Simulation summary

Crystal	Symmetry	Case	Method	Result	measured
C2H6IN	Pbca	-	r2SCAN+D3(BJ)-ATM	calculated minimum direct band gap 2.304 eV	-
ZrS3	Cmcm	at 4.5 GPa	DFT (LDA)	calculated minimum direct band gap 0.606 eV	ZrS3 (ZrSe3 type, P21/m) at ambient pressure: smallest direct gap = 2.57 eV (single crystal, E perpendicular to b, optical absorption)
Bi2O6PbSn	R3	-	evGW0@r2SCAN	calculated minimum direct band gap 3.055 eV	-
ordered In0.6Ga0.2Al0.2N	Cm	-	hybrid DFT (HSE06)	calculated minimum direct band gap 1.508 eV	-
CdSb2Sr2	Cmc2_1	-	LAK	calculated minimum direct band gap 1.233 eV	-
Cs2PoI6	Fm-3m	+4.5% biaxial strain in the (110) plane	WC	calculated minimum direct band gap 1.702 eV	-
NaAgIn2S2Te2	C2	-	hybrid DFT (HSE06)	calculated minimum direct band gap 1.764 eV; orientationally averaged effective hole mass (harmonic average) 0.380 m0; G_Hill 12.32 GPa; Hill-averaged Young's modulus 32.85 GPa; Hill-averaged Poisson ratio 0.333; vL (polycrystal) 3.242 km s⁻¹	-
Pb4S3Se2Zn	R3m	cell parameters taken from Pb4CdS3Se2	hybrid DFT (HSE06)	calculated minimum direct band gap 1.187 eV	-